compound	space group	case	theory	remark	result
HfIr2	C2/m	-	DFT-r2SCAN	-	formation energy -0.86 eV/atom
Ca3Pd8Au	R3m	-	DFT-r2SCAN	-	absorption of a small sphere in water (400 to 700 nm) 21 μm²/μm³; absorption of a small sphere in water (700 to 1350 nm) 5.1 μm²/μm³
V2IrC	R-3m	-	DFT-r2SCAN	-	states at the Fermi level 0.75 per eV per atom
amorphous Co81Nb14Al5	-	-	DFT-r2SCAN	a learned potential made the glass	harmonic heat capacity (500 K) 0.390 J/(g K); harmonic heat capacity (600 K) 0.393 J/(g K)
C18H12BrN5O	P-1	-	r2SCAN+rVV10	-	field gradient Vzz (O) -17.6 ×10²¹ V/m²; field gradient's asymmetry (O) 0.26; quadrupole coupling size (O) 10.9 MHz; highest NQR line (O) 3.23 MHz; field gradient Vzz (Br) 73.0 ×10²¹ V/m²; field gradient's asymmetry (Br) 0.14
ZrPd8	I4/mmm	-	DFT-r2SCAN	-	states at the Fermi level 0.82 per eV per atom
Sc3Rh	Pnma	-	DFT-r2SCAN	-	absorption of a small sphere in water (400 to 700 nm) 17 μm²/μm³; absorption of a small sphere in water (700 to 1350 nm) 5.6 μm²/μm³
La3CrS6	Pnnm	(011) surface	DFT-r2SCAN	-	surface energy 0.84 J/m2
Ta5Ga2C3	R-3m	-	DFT-r2SCAN	-	bulk modulus 230 GPa
NiMnCr2O6	R3	-	r2SCAN+U	without LO-TO splitting	highest zone-center phonon 656 cm-1
Fe6Si2B	P-62m	-	DFT-r2SCAN	-	bulk modulus 208 GPa
C12H8Br2CoN4	Pnnm	-	r2SCAN+rVV10	-	energy above hull 286 meV/atom; cohesive energy 5.11 eV/atom; density 2.09 g/cm³
Ba2Pd4In3Bi	P-4m2	-	DFT-r2SCAN	-	field gradient Vzz (Ba) -1.21 ×10²¹ V/m²; field gradient's asymmetry (Ba) 0.09; quadrupole coupling size (Ba) 6.91 MHz; highest NQR line (Ba) 3.46 MHz; field gradient Vzz (Bi) -31.2 ×10²¹ V/m²; field gradient's asymmetry (Bi) 0.00
strontium hexafluorotitanate	R-3m	same cell size and shape as SrCrF6	DFT (LDA)	-	elastic constant C33 244.1 GPa; elastic constant C44 33.50 GPa; Poisson's ratio (Hill average) 0.328; longitudinal speed of sound in a polycrystal 6.228 km/s; transverse speed of sound in a polycrystal 3.154 km/s; elastic Debye temperature 466.5 K
Ca4GdO(BO3)3	Cm	-	r2SCANh	in its own antiferromagnetic order	magnetic moment 0.00 μB/atom
Tl2ZnVF6	Fm-3m	-	r2SCAN+U	-	other spins edge below the valence band top 2.80 eV; other spins edge above the conduction band bottom 0.15 eV